- trigonal Cs3Ag14Cd10 (P-3): r2SCAN+rVV10 unit cell volume 742.8 Å³, number of formula units Z 1
- Ti9Be4C9 (R-3m): DFT (r2SCAN) unit cell volume (hexagonal axes, 66 atoms) 616.4 Å³, volume per atom 9.340 Å³
- orthorhombic Cs2KRbAu4Se4 (Imm2): hybrid DFT (HSE06) unit cell volume (24 atoms) 868.3 Å³
- trigonal Zr3S5Te (P31m): r2SCAN+D3(BJ) unit cell volume (9 atoms) 222.6 Å³, volume per atom 24.74 Å³
- SrLi2Te2 (I4/mmm): vdW-DF3-opt2 unit cell volume 262.7 Å³, number of atoms in the cell 10
- trigonal Sr3AsP (P3m1): PET-OMAD-S (machine-learned potential) unit cell volume 153.1 Å³, number of atoms in the cell 5
- orthorhombic AgTaS3 (Cmcm): r2SCANh unit cell volume (Z = 4) 372.0 Å³
- WO3 (R3c): DFT (LDA) unit cell volume (hexagonal axes) 316.8 Å³, number of formula units Z 6